| compound | symmetry | case | functional | remark | calculated band gap energy at the crystal face [eV] |
|---|---|---|---|---|---|
| K3SbSe3 | P213 | (100) surface, ending in Se over 2 K | r²SCAN+rVV10 | - | 2.62 |
| Ba4In2Te2S5 | P4/mbm | (001) slab, terminated by half a layer of Te, with In beneath | r²SCAN+rVV10 | - | 1.63 |
| Nd4PdO7 | P-1 | (114) slab, O-terminated, with Nd4PdO5 beneath | r²SCAN | 4f levels left out | 0.69 |